{"compound": "R3̄m RbHoS₂(101̄1) on top of Fddd Sc₂Se₃(001)", "method": "r²SCAN+rVV10", "work per unit area to separate the interface into two free surfaces [J/m²]": 0.53, "smallest cross-interface atomic separation [Å]": 2.52, "dipole-induced potential shift at the interface [eV]": -1.71}